1. monoclinic Cs$_{3}$LaY$_{2}$Se$_{6}$ (C2/m): r²SCAN+rVV10 unit cell volume 797.3 Å³, number of formula units Z 2